DFT results

According to DFT-PBE, MgCu2-type Pt2Y has a cell volume V of 454.6 Å³, a number of atoms in the cell of 24 and a volume per atom of 18.94 Å³.
According to DFT (r2SCAN), HgS [P63mc] has a cell volume of 209.5 Å³, a number of formula units Z of 4 and a volume per atom of 26.19 Å³.
At the DFT-PBEsol level, BiAs3 [R-3m] shows a volume of the unit cell (hexagonal axes, Z = 6) of 608.1 Å³.
According to PET-OMAD-S (machine-learned potential), HfSi5C6 [R3] has a cell volume (hexagonal axes, 36 atoms) of 401.2 Å³ and a volume per atom of 11.14 Å³.
According to DFT (r2SCAN), Fe4AlSi3 [P4/mmm] has a cell volume of 83.04 Å³ and a number of formula units Z of 1.
According to r2SCAN+rVV10, Sn2NbSiS6 [P1] has a volume of the unit cell of 466.4 Å³, a number of atoms in the cell of 20 and a volume per atom of 23.32 Å³.
At the PET-OMat-S (machine-learned potential) level, ordered Zr1.5Hf1.5N4 [R-3m] shows a unit cell volume (hexagonal axes) of 566.4 Å³ and a number of atoms in the cell of 42.
According to DFT (r2SCAN), MnFe [Pm-3m] has a volume of the conventional unit cell of 25.32 Å³ and a number of atoms in the cell of 2.
At the hybrid DFT (HSE06) level, Ag2SnH6 [P-3m1] (remark: doubtful: it relaxed to a cell whose proportions differ from the given one's by over 8%) shows a volume of the conventional unit cell (Z = 1) of 137.5 Å³ and a volume per atom of 15.28 Å³.
According to DFT-PBEsol, Cd2NbC2 [Imm2] has a cell volume (Z = 2) of 185.9 Å³.
At the DFT (r2SCAN) level, FeRhAl2 [P4/mmm] shows a cell volume V (4 atoms) of 49.33 Å³ and a volume per atom of 12.33 Å³.
According to MACE-MPA-0+D3(BJ) (machine-learned potential), Zn4TeSe3 [R3m] has a cell volume (hexagonal axes) of 580.0 Å³ and a number of formula units Z of 3.